1. Ca(NH3BH3)2(BH4)2 (Aea2): r2SCAN+rVV10 average Bader charge of Ca 1.60 e, average Bader charge of B 1.86 e, average Bader charge of N -1.31 e, average Bader charge of H -0.32 e
2. MnAu2 (I4/mmm, tetragonal): r2SCAN average Bader charge of Mn 1.05 e, average Bader charge of Au -0.52 e
3. Ca4Rh3H12 (Im-3m, cubic): r2SCAN average Bader charge of Ca 1.49 e, average Bader charge of Rh -0.33 e, average Bader charge of H -0.41 e
4. KVP4O12 (C2/m): r2SCAN+U average Bader charge of K 0.91 e, average Bader charge of V 2.08 e, average Bader charge of P 3.88 e, average Bader charge of O -1.54 e
5. Hf2Co3Si4 (Cmce, orthorhombic): r2SCAN average Bader charge of Hf 1.61 e, average Bader charge of Co -0.78 e, average Bader charge of Si -0.22 e
6. Na2NiBr4 (Cmmm, orthorhombic): r2SCAN+U+rVV10 average Bader charge of Na 0.87 e, average Bader charge of Ni 1.04 e, average Bader charge of Br -0.69 e
7. InICl2 (C2/m, monoclinic): r2SCAN+rVV10 average Bader charge of In 1.56 e, average Bader charge of I -0.35 e, average Bader charge of Cl -0.61 e
8. YCo2Si2 (I4/mmm, tetragonal): r2SCAN average Bader charge of Y 1.72 e, average Bader charge of Co -0.65 e, average Bader charge of Si -0.21 e
9. BaPd2InGe (P4/nmm, tetragonal): r2SCAN average Bader charge of Ba 1.28 e, average Bader charge of Pd -0.72 e, average Bader charge of In 0.21 e, average Bader charge of Ge -0.04 e
10. Pd8SiAs2 (C2/m, monoclinic): r2SCAN average Bader charge of Pd -0.15 e, average Bader charge of Si 0.88 e, average Bader charge of As 0.15 e
11. C9H13ClN2O2 (P-1, triclinic): r2SCAN+rVV10 average Bader charge of C 0.16 e, average Bader charge of H 0.35 e, average Bader charge of O -1.25 e, average Bader charge of N -1.35 e, average Bader charge of Cl -0.76 e
12. Ca2PdCu3Sn4 (P-4m2): r2SCAN average Bader charge of Ca 1.43 e, average Bader charge of Pd -0.86 e, average Bader charge of Cu -0.44 e, average Bader charge of Sn -0.17 e
13. Sc4Ag3 (I4/mmm, tetragonal): r2SCAN average Bader charge of Sc 1.11 e, average Bader charge of Ag -1.37 e
14. Ba2Ca3Al5Si5 (P-6m2): r2SCAN average Bader charge of Ba 1.15 e, average Bader charge of Ca 1.36 e, average Bader charge of Al 1.16 e, average Bader charge of Si -2.44 e
15. Ca2ZnN2 (I4/mmm): r2SCAN average Bader charge of Ca 1.47 e, average Bader charge of Zn 0.56 e, average Bader charge of N -1.75 e
16. C12H10Cu2N4O8 (P2_1/c, monoclinic): r2SCAN+rVV10 average Bader charge of Cu 1.22 e, average Bader charge of C 0.97 e, average Bader charge of O -1.24 e, average Bader charge of N -1.31 e, average Bader charge of H 0.11 e